Computed values

Crystal; Space group; Functional; Remark; Formation energy [eV/atom]; experiment
monoclinic CaO7V2Zn; C2, #5; DFT (PBEsol); -; -2.43; -
C28H18N4O4S4; P-1; r²SCAN+rVV10; -; 0.04; -
C8H14CaCl2N6O4; P-1; r²SCAN+rVV10; -; -0.66; -
rhombohedral N4TaTi2Zr; R3m, #160; hybrid DFT (HSE06); doubtful: it includes the strain energy of another functional's geometry; -1.59; -
BaAuSb; P-6m2; r²SCAN+rVV10; -; -1.04; -
trigonal Ce2O3; P-3m1, #164; vdW-DF2; -; -3.73; formation enthalpy -429.31 kcal/mol (hexagonal, 298.15 K, oxygen bomb calorimetry)
tetragonal AgAuCu2In8; I4/mmm, #139; MS-PBEl; -; -0.11; -
monoclinic Br4Cl2HfTl2; C2/m, #12; r²SCAN+rVV10; -; -1.52; -
NbTaAl2; Cmmm; rev-vdW-DF2; doubtful: it includes the strain energy of another functional's geometry; -0.24; -
tetragonal NbNi4; I4/m, #87; MS1; -; -0.17; -
V8Ga3; C2/m; DFT (r2SCAN); -; -0.21; -
monoclinic BaGe7N10; Pc, #7; DFT (r2SCAN); -; -0.29; -
tetragonal Ga2Ge3Se; I-4m2, #119; r²SCAN+rVV10; -; -0.21; -
monoclinic Br7GaS; Pc, #7; r²SCAN+rVV10; -; -0.45; -
tetragonal AlNpO6Rh; P42nm, #102; r²SCAN+U; -; -2.48; -
tetragonal InPdTi4; P4/mmm, #123; DFT (r2SCAN); -; -0.32; -
tetragonal AuCoNNi2; P4/mmm, #123; DFT (r2SCAN); -; -0.02; -
orthorhombic GeHfO8Pb2; Immm, #71; DFT (PBEsol); -; -1.68; -
B3AlP3Sb; Cm; hybrid DFT (HSE06); -; -0.19; -
triclinic Mg15N24PbTa8; P1, #1; r²SCANh; -; -1.19; -
monoclinic Mn2O12SnTi3; C2/m, #12; r²SCAN+U; -; -2.13; -
orthorhombic NiO4Se; Cmcm, #63; r²SCAN+U; -; -0.99; -
trigonal Ba6IrP; P-31m, #162; r²SCAN+rVV10; -; -0.41; -
monoclinic O8S2Ti; C2/m, #12; r²SCAN+rVV10; -; -1.81; -
tetragonal CuNi2Sn; I4/mmm, #139; DFT (r2SCAN); -; -0.10; -
orthorhombic CaCuGa4; Cmcm, #63; DFT (r2SCAN); -; -0.33; -
AlO3Sc perovskite; -; DFT (r2SCAN); -; -3.57; -
orthorhombic GeMg5Ni6; Immm, #71; DFT (r2SCAN); -; -0.16; -
orthorhombic ClH2NRb2; Pmmn, #59; r²SCAN+rVV10; -; -1.03; -
orthorhombic CoRh5Zr6; Immm, #71; DFT (r2SCAN); -; -0.72; -
triclinic AsO2; P-1, #2; r²SCAN+rVV10; -; -1.26; As2O4 (phase not stated): formation enthalpy -734.8 kJ/mol (298 K)
monoclinic Ba2S2SnTe2; P21/m, #11; r²SCAN+rVV10; -; -1.53; -